First-principles data

formula, space group, system, functional, remark, result
LiInMo3O8, P3m1, "nitrogen replacing oxygen, Wyckoff 3d, x = 0.5, y = 0.5, z = 0.32", HSE06, -, transition level above valence band (+1/0) 0.46 eV; transition level below conduction band (+1/0) 2.22 eV; transition level above valence band (0/-1) 1.07 eV; transition level below conduction band (0/-1) 1.61 eV
film of cubic NiAl (110) on monoclinic In6S7 (100), -, -, r2SCAN+rVV10 with HSE06 band edges, this method failed a lab check: a barrier's change between two metals on one substrate, electron barrier 0.14 eV; hole barrier 0.56 eV